{"compound": "Ru2ZnGe", "space_group": "Fm-3m", "method": "DFT (r2SCAN)", "real part of the relative permittivity at 633 nm": 2.2, "imaginary part of the dielectric constant at a wavelength of 633 nm": 5.3}
{"compound": "Ti4Mo2Si5", "space_group": "Ibam", "method": "DFT (r2SCAN)", "real part of the relative permittivity at 633 nm": 7.9, "imaginary part of the dielectric constant at a wavelength of 633 nm": 20}
{"compound": "Ta2Co2Rh", "space_group": "#127", "method": "DFT (r2SCAN)", "real part of the relative permittivity at 633 nm": 4.7, "imaginary part of the dielectric constant at a wavelength of 633 nm": 24}
{"compound": "V5B2P", "space_group": "#140", "method": "DFT (r2SCAN)", "real part of the relative permittivity at 633 nm": 3.2, "imaginary part of the dielectric constant at a wavelength of 633 nm": 24}
{"compound": "YAu5", "space_group": "Cm", "method": "DFT (r2SCAN)", "real part of the relative permittivity at 633 nm": -1.1, "imaginary part of the dielectric constant at a wavelength of 633 nm": 17}
{"compound": "TiNi2Cu", "space_group": "#139", "method": "DFT (r2SCAN)", "real part of the relative permittivity at 633 nm": 8.4, "imaginary part of the dielectric constant at a wavelength of 633 nm": 32}
{"compound": "Y3Pt9GaB2", "space_group": "#164", "method": "DFT (r2SCAN)", "real part of the relative permittivity at 633 nm": 2.9, "imaginary part of the dielectric constant at a wavelength of 633 nm": 27}
{"compound": "Mg8In2Sb", "space_group": "#12", "method": "DFT (r2SCAN)", "real part of the relative permittivity at 633 nm": -24, "imaginary part of the dielectric constant at a wavelength of 633 nm": 21}
{"compound": "YHfPd6", "space_group": "#123", "method": "DFT (r2SCAN)", "real part of the relative permittivity at 633 nm": 31, "imaginary part of the dielectric constant at a wavelength of 633 nm": 25}
{"compound": "Cu2GeTe2S", "space_group": "#44", "method": "DFT (r2SCAN)", "real part of the relative permittivity at 633 nm": 4.1, "imaginary part of the dielectric constant at a wavelength of 633 nm": 5.4}
{"compound": "V5W7", "space_group": "#12", "method": "DFT (r2SCAN)", "real part of the relative permittivity at 633 nm": -0.80, "imaginary part of the dielectric constant at a wavelength of 633 nm": 25}
{"compound": "Cu5In", "space_group": "#123", "method": "DFT (r2SCAN)", "real part of the relative permittivity at 633 nm": -12, "imaginary part of the dielectric constant at a wavelength of 633 nm": 8.0}
{"compound": "Pd8SnSi2", "space_group": "#12", "method": "DFT (r2SCAN)", "real part of the relative permittivity at 633 nm": -3.8, "imaginary part of the dielectric constant at a wavelength of 633 nm": 18}
{"compound": "Ca2In6Ga", "space_group": "#65", "method": "DFT (r2SCAN)", "real part of the relative permittivity at 633 nm": -19, "imaginary part of the dielectric constant at a wavelength of 633 nm": 23}
{"compound": "Pd8Zn2As", "space_group": "#71", "method": "DFT (r2SCAN)", "real part of the relative permittivity at 633 nm": -7.8, "imaginary part of the dielectric constant at a wavelength of 633 nm": 20}
{"compound": "La8Al", "space_group": "#139", "method": "DFT (r2SCAN)", "real part of the relative permittivity at 633 nm": -18, "imaginary part of the dielectric constant at a wavelength of 633 nm": 25}
{"compound": "Ti2Cu3Al", "space_group": "P63/mmc", "method": "DFT (r2SCAN)", "real part of the relative permittivity at 633 nm": -5.2, "imaginary part of the dielectric constant at a wavelength of 633 nm": 18}
{"compound": "Nb2Cr", "space_group": "I4/mmm", "method": "DFT (r2SCAN)", "real part of the relative permittivity at 633 nm": -0.34, "imaginary part of the dielectric constant at a wavelength of 633 nm": 32}
{"compound": "Au2TiAl", "space_group": "#225", "method": "DFT (r2SCAN)", "real part of the relative permittivity at 633 nm": 5.1, "imaginary part of the dielectric constant at a wavelength of 633 nm": 12}
{"compound": "Au3GeSb2", "space_group": "#139", "method": "DFT (r2SCAN)", "real part of the relative permittivity at 633 nm": -29, "imaginary part of the dielectric constant at a wavelength of 633 nm": 22}
{"compound": "YGe", "space_group": "#62", "method": "DFT (r2SCAN)", "real part of the relative permittivity at 633 nm": 9.6, "imaginary part of the dielectric constant at a wavelength of 633 nm": 13}
{"compound": "Sr2Ag4Sn3Ge", "space_group": "#115", "method": "DFT (r2SCAN)", "real part of the relative permittivity at 633 nm": -7.4, "imaginary part of the dielectric constant at a wavelength of 633 nm": 6.9}
{"compound": "NiPtSb4", "space_group": "#10", "method": "DFT (r2SCAN)", "real part of the relative permittivity at 633 nm": 11, "imaginary part of the dielectric constant at a wavelength of 633 nm": 34}
{"compound": "VCu2", "space_group": "#191", "method": "DFT (r2SCAN)", "real part of the relative permittivity at 633 nm": 1.6, "imaginary part of the dielectric constant at a wavelength of 633 nm": 42}